GGA-PBEsol gives rubidium strontium chloride (RbSrCl₃) (No. 62) a volume of the conventional unit cell (Z = 4) of 650.8 Å³ and a volume per atom of 32.54 Å³.
DFT-LDA predicts that SiGe (No. 69) has a unit cell volume of 354.3 Å³ and a number of formula units Z of 8.
GGA-PBEsol predicts that In2AlGaO6 (Cm) has a unit cell volume of 241.1 Å³, a number of formula units Z of 2 and a volume per atom of 12.05 Å³.
r2SCAN+U gives BeGeF₆ (No. 148) a unit cell volume (hexagonal axes) of 235.0 Å³ and a number of atoms in the cell of 24.
GGA-PBEsol predicts that palladium aluminum fluoride (PdAl₂F₆) (No. 225) (remark: doubtful: two programs disagree under PBEsol) has a unit cell volume (Z = 4) of 550.6 Å³.
GGA-PBEsol predicts that WAu intermetallic (No. 221) has a unit cell volume (2 atoms) of 32.82 Å³ and a volume per atom of 16.41 Å³.
MACE-MPA-0 (machine-learned potential) predicts that Y₃PtNi₂ intermetallic (No. 123) has a cell volume of 121.5 Å³ and a number of formula units Z of 1.
r²SCAN gives K3Na(TeO3)2 (P-3) a volume of the unit cell of 226.9 Å³ and a number of atoms in the cell of 12.
GGA-PBEsol gives AgInPb₂ intermetallic (No. 187) a unit-cell volume (8 atoms) of 217.3 Å³.
r2SCAN+rVV10 predicts that chromium niobium sulfide (CrNbS₂) (No. 7) has a cell volume V (Z = 2) of 127.5 Å³.
HSE predicts that strontium tin phosphide (Sr₂SnP₂) (No. 36) has a unit cell volume of 551.1 Å³ and a number of atoms in the cell of 20.
r²SCAN predicts that TaNbPt intermetallic (No. 69) has a unit cell volume of 423.5 Å³, a number of formula units Z of 8 and a volume per atom of 17.64 Å³.
GGA-PBEsol predicts that Zr4CoRh5Sn4 (Pm) has a unit-cell volume (Z = 1) of 251.6 Å³.
r²SCAN gives niobium silicide (NbSi) (No. 141) a volume of the conventional unit cell (16 atoms) of 245.6 Å³.
r2SCAN+rVV10 gives magnesium cadmium selenide (Mg₃CdSe₄) (No. 31) a unit cell volume of 425.8 Å³ and a number of formula units Z of 2.
SevenNet-l3i5 (machine-learned potential) gives fluorite-type europium(II) chloride a cell volume (Z = 4) of 338.8 Å³.